Calculated properties

| formula | symmetry | method | remark | result |
|---|---|---|---|---|
| AlB2-type molybdenum diboride | - | DFT (r2SCAN) | - | conventional cell volume 26.28 Å³; number of formula units Z 1 |
| SiSn | R3̄m | DFT (LDA) | - | unit-cell volume (hexagonal axes) 615.2 Å³; number of atoms in the cell 24 |
| SrCaTi2O6 | Fm-3m | DFT-PBE | - | unit-cell volume 482.0 Å³; number of atoms in the cell 40 |
| In₂Al₂P₃As | R3m | PET-OMAD-S (machine-learned potential) | - | volume of the unit cell (hexagonal axes) 563.1 Å³; number of formula units Z 3 |
| hexagonal BaTiO3 | P63/mmc | rigid-ion Morse (force field) | - | cell volume V 399.3 Å³; number of atoms in the cell 30 |
| TmMn₆Ga₆ | Amm2 | DFT (r2SCAN) | - | unit-cell volume (26 atoms) 408.7 Å³ |
| Ti₂VS₂Se₄ | P3m1 | r²SCAN+D3(BJ) | - | unit cell volume 189.8 Å³; number of atoms in the cell 9 |
| LuCoTeSe | P3m1 | PET-OMat-S (machine-learned potential) | doubtful: it relaxed to a cell whose proportions differ from the given one's by over 8% | cell volume 92.31 Å³; number of atoms in the cell 4 |